DFT results

monoclinic KLiTiN2 (C2/m)
functional: DFT (r2SCAN)
electron mass 9° off the c-axis: 0.87 m_0
electron effective mass at 9° from the normal to the bc plane: 2.0 m_0
m_e*[010]: 2.2 m_0

triclinic C16H14O4S (P-1)
functional: r²SCAN+rVV10
effective mass m_n* for electrons 16° away from [101]: 19 m_0
electron effective mass at 23° from the normal to the bc plane: 36 m_0
electron effective mass at 13° from the normal to the ac plane: 42 m_0

triclinic C28H46Ni (P-1)
functional: r²SCAN+rVV10
effective mass m_n* for electrons 6° away from [1−10]: 9.9 m_0
effective mass m_n* for electrons 16° away from [101]: 27 m_0

trigonal Rb2Ti(PO4)2 (P-3)
functional: DFT (r2SCAN)
conduction-band effective mass parallel to the ab plane: 2.7 m_0

Ba3CaCuSi6O17 (Ama2)
functional: DFT (r2SCAN)
effective electron mass in the c direction: 35 m_0
m_e*[010]: 46 m_0

Na8Sb2Po (Immm)
functional: r²SCAN+rVV10
m_e*[010]: 0.11 m_0
effective electron mass in the c direction: 0.13 m_0
electron effective mass along a: 0.13 m_0

monoclinic Ba2VO3(PO4) (Cm)
functional: DFT (r2SCAN)
effective electron mass at 2° to the ab-plane normal: 3.3 m_0
m_e*[010]: 11 m_0
effective mass of electrons at an angle of 2° to the crystallographic a axis: 19 m_0

rhombohedral Rb4LaNd3Se8 (R-3m)
functional: r²SCAN+rVV10
conduction-band effective mass parallel to the ab plane: 0.55 m_0
effective electron mass in the c direction: 0.75 m_0